We ran r²SCAN on hexagonal Hf3Se4(11-20) surface (No. 176) (slab: large) and found that its meta-GGA (r2SCAN) adsorption energy for *H is -1.23 eV.